Simulation summary

[DFT-PBEsol] monoclinic ordered KTa0.5Nb0.5O3 (Cm, no. 8): lowest zone-centre optic mode frequency (negative when imaginary) = 70.05 cm^-1, mean coefficient of linear thermal expansion at T = 300 K = 3.541 ×10⁻⁶ K⁻¹, Grüneisen constant γ at 300 K = 0.694, C_P(T = 300 K) = 100.90 J/(mol K), entropy S at T = 298.15 K = 107.40 J/(mol K)
[DFT-r2SCAN] hexagonal Zr6Ge2B (P-62m, no. 189): E_above_hull = 39 meV atom⁻¹, cohesive energy per atom = 6.02 eV atom⁻¹, density of states at the Fermi level = 0.69 per eV per atom, bare Sommerfeld coefficient = 14.67 mJ/(mol K²), ρ_calc = 6.80 g/cm3